Simulation summary

| crystal | space group | theory | remark | result |
|---|---|---|---|---|
| orthorhombic AlAsS$_{4}$ | #23 | r²SCAN and r²SCAN+rVV10 | signs depend on the cell's orientation | linear electro-optic coefficient r$_{41}$ -2.99 pm/V; linear electro-optic coefficient r$_{52}$ -2.42 pm/V; linear electro-optic coefficient r$_{63}$ -2.32 pm/V |
| tetragonal BaNbO$_{2}$N | #99 | DFT-r2SCAN | signs depend on the cell's orientation | linear electro-optic coefficient r$_{51}$ -18.0 pm/V; linear electro-optic coefficient r$_{13}$ -6.46 pm/V; linear electro-optic coefficient r$_{33}$ -4.88 pm/V |
| orthorhombic SrHgGeSe$_{4}$ | #40 | r²SCAN and r²SCAN+rVV10 | signs depend on the cell's orientation | linear electro-optic coefficient r$_{33}$ -2.71 pm/V; linear electro-optic coefficient r$_{23}$ 2.53 pm/V; linear electro-optic coefficient r$_{13}$ -2.46 pm/V; linear electro-optic coefficient r$_{42}$ 2.07 pm/V; linear electro-optic coefficient r$_{51}$ 0.17 pm/V |
| monoclinic POF | #4 | r²SCAN and r²SCAN+rVV10 | signs depend on the cell's orientation | linear electro-optic coefficient r$_{12}$ -0.94 pm/V; linear electro-optic coefficient r$_{61}$ -0.33 pm/V |
| Ba2Si5N8 | Pmn21 | DFT-r2SCAN | signs depend on the cell's orientation | linear electro-optic coefficient r$_{23}$ 0.66 pm/V; linear electro-optic coefficient r$_{13}$ 0.51 pm/V; linear electro-optic coefficient r$_{33}$ -0.46 pm/V; linear electro-optic coefficient r$_{42}$ 0.28 pm/V; linear electro-optic coefficient r$_{51}$ 0.22 pm/V |
| trigonal SrSiTeO$_{6}$ | #149 | DFT-r2SCAN | signs depend on the cell's orientation | linear electro-optic coefficient r$_{22}$ 1.38 pm/V; linear electro-optic coefficient r$_{41}$ 0.03 pm/V |
| cubic Na$_{3}$BiO$_{3}$ | #217 | DFT-r2SCAN | signs depend on the cell's orientation | linear electro-optic coefficient r$_{41}$ 0.17 pm/V |
| cubic LiGaRh$_{4}$O$_{8}$ | #216 | DFT-r2SCAN | signs depend on the cell's orientation | linear electro-optic coefficient r$_{41}$ -0.79 pm/V |
| monoclinic Zn$_{4}$V$_{2}$O$_{9}$ | #4 | DFT-r2SCAN | signs depend on the cell's orientation | linear electro-optic coefficient r$_{32}$ 0.36 pm/V; linear electro-optic coefficient r$_{43}$ 0.26 pm/V |
| rhombohedral Ga$_{3}$VO$_{7}$ | #160 | DFT-r2SCAN | signs depend on the cell's orientation | linear electro-optic coefficient r$_{33}$ -4.62 pm/V; linear electro-optic coefficient r$_{22}$ 1.05 pm/V; linear electro-optic coefficient r$_{51}$ 0.68 pm/V; linear electro-optic coefficient r$_{13}$ 0.42 pm/V |
| ullmannite-type BiIrSe | - | DFT-r2SCAN | signs depend on the cell's orientation | linear electro-optic coefficient r$_{41}$ 1.02 pm/V |
| orthorhombic Cu$_{2}$SiS$_{3}$ | #36 | DFT-r2SCAN | signs depend on the cell's orientation | linear electro-optic coefficient r$_{51}$ 1.24 pm/V; linear electro-optic coefficient r$_{33}$ -0.82 pm/V; linear electro-optic coefficient r$_{13}$ 0.67 pm/V; linear electro-optic coefficient r$_{42}$ 0.67 pm/V; linear electro-optic coefficient r$_{23}$ 0.04 pm/V |
| KGeON | Pca21 | DFT-r2SCAN | signs depend on the cell's orientation | linear electro-optic coefficient r$_{33}$ -0.78 pm/V; linear electro-optic coefficient r$_{13}$ 0.71 pm/V; linear electro-optic coefficient r$_{51}$ 0.51 pm/V; linear electro-optic coefficient r$_{23}$ 0.42 pm/V; linear electro-optic coefficient r$_{42}$ 0.40 pm/V |
| chalcopyrite CuGaS$_{2}$ | - | DFT-r2SCAN | signs depend on the cell's orientation | linear electro-optic coefficient r$_{41}$ -1.89 pm/V; linear electro-optic coefficient r$_{63}$ -1.78 pm/V |
| rhombohedral ordered Cd$_{0.5}$Zn$_{0.5}$Te | #160 | r²SCAN and r²SCAN+rVV10 | signs depend on the cell's orientation | linear electro-optic coefficient r$_{33}$ -5.97 pm/V; linear electro-optic coefficient r$_{22}$ 3.63 pm/V; linear electro-optic coefficient r$_{51}$ 2.50 pm/V; linear electro-optic coefficient r$_{13}$ 2.30 pm/V |
| monoclinic Mg(IO$_{3}$)$_{2}$ | #4 | DFT-r2SCAN | signs depend on the cell's orientation | linear electro-optic coefficient r$_{41}$ -0.76 pm/V; linear electro-optic coefficient r$_{52}$ 0.01 pm/V |